DFT results

compound; symmetry; method; remark; result
monoclinic NaBa2Cu3S5 (sodium barium copper sulfide); C2/m; rev-vdW-DF2; -; "unit cell volume 928.4 Å³; number of atoms in the cell 44; volume per atom 21.10 Å³"
cubic TiRe2Mo intermetallic; Fm-3m; PBEsol; -; "unit cell volume 236.9 Å³; number of atoms in the cell 16"
tetragonal LaCo2B2C; I4/mmm; r2SCAN; -; "unit cell volume (Z = 2) 140.9 Å³; volume per atom 11.74 Å³"
SrCd; Pm-3m; PBE+D3; -; "unit cell volume 66.49 Å³; number of atoms in the cell 2"
trigonal HfZr2S3Se3; P3m1; rVV10; -; unit cell volume (Z = 1) 219.9 Å³
Sr4Sn11NbO16; P1; r2SCAN; -; "unit cell volume (32 atoms) 587.2 Å³; volume per atom 18.35 Å³"
orthorhombic V5Co intermetallic; Cmmm; PET-OMat-S (machine-learned potential); -; unit cell volume (Z = 2) 153.7 Å³
hexagonal HfNiC (hafnium nickel carbide); P-62m; SevenNet-l3i5 (machine-learned potential); -; unit cell volume (Z = 3) 102.4 Å³
cubic ZrFe2Ga intermetallic; Fm-3m; r2SCAN; -; "unit cell volume 238.1 Å³; number of formula units Z 4"
Al2GeS; P-4m2; r2SCAN; -; unit cell volume (4 atoms) 87.76 Å³
orthorhombic BeZrO2S; C2221; PBE; -; unit cell volume (Z = 4) 223.2 Å³
trigonal SrMgZn2Ge2 (strontium magnesium zinc germanide); P-3m1; PET-MAD-S 1.6 (machine-learned potential); -; "unit cell volume 124.3 Å³; number of atoms in the cell 6; volume per atom 20.72 Å³"
tetragonal Sr2Nb5O9 (strontium niobium oxide); P4/mmm; r2SCAN; -; unit cell volume (16 atoms) 207.4 Å³
AlSb (aluminium antimonide); -; revPBE+D3; -; "unit cell volume (Z = 4) 229.0 Å³; volume per atom 28.62 Å³"
hexagonal LuRhSn intermetallic; P-62m; PBE; -; "unit cell volume 184.2 Å³; number of atoms in the cell 9"
SrCd2As2; P-3m1; MACE-MPA-0 (machine-learned potential); -; unit cell volume (Z = 1) 132.4 Å³
tetragonal Na3H2F; I4/mmm; MS0; -; "unit cell volume 154.2 Å³; number of formula units Z 2"
trigonal GaAlP2 (gallium aluminum phosphide); P3m1; PET-OMAD-S (machine-learned potential); -; "unit cell volume 243.6 Å³; number of formula units Z 3"
rhombohedral La2SbS; R-3m; r2SCAN+rVV10; -; "unit cell volume (hexagonal axes) 358.1 Å³; number of atoms in the cell 12"
ScTa5; P-62m; LAK; -; "unit cell volume (6 atoms) 120.7 Å³; volume per atom 20.12 Å³"
monoclinic SrFeAlO4 (strontium iron aluminum oxide); C2; PBE+U; -; unit cell volume (Z = 4) 416.9 Å³
trigonal Ga2PSb; P3m1; PBEsol; -; "unit cell volume 386.5 Å³; number of formula units Z 4; volume per atom 24.16 Å³"
hexagonal Cs5KSb2 (cesium potassium antimonide); P-6m2; PET-OMat-S (machine-learned potential); -; "unit cell volume 443.2 Å³; number of atoms in the cell 8; volume per atom 55.40 Å³"
tetragonal MnPd5 intermetallic; P4/mmm; r2SCAN; not the ground state; "unit cell volume 89.66 Å³; number of atoms in the cell 6"
orthorhombic VIr intermetallic; Cmcm; PBEsol; -; "unit cell volume 215.5 Å³; number of formula units Z 8; volume per atom 13.47 Å³"
cubic Ce2S3O; Pn-3m; SevenNet-0 (machine-learned potential); -; "unit cell volume 254.9 Å³; number of formula units Z 2"
Ir2P; Fm-3m; r2SCAN; -; unit cell volume (Z = 4) 170.8 Å³
triclinic CaAs2P; P-1; r2SCAN+rVV10; -; "unit cell volume (Z = 2) 176.0 Å³; volume per atom 22.00 Å³"
MgAl; R-3m; PBE; -; "unit cell volume (hexagonal axes, 6 atoms) 117.1 Å³; volume per atom 19.51 Å³"
tephroite (dimanganese silicate); -; HSE06; -; unit cell volume (Z = 4) 325.1 Å³
zincblende cadmium(II) sulfide; -; Stillinger-Weber (force field); -; "unit cell volume (Z = 4) 198.7 Å³; volume per atom 24.83 Å³"
monoclinic W3CrO12 (tungsten chromium oxide); Cm; PBEsol; -; "unit cell volume 435.9 Å³; number of atoms in the cell 32"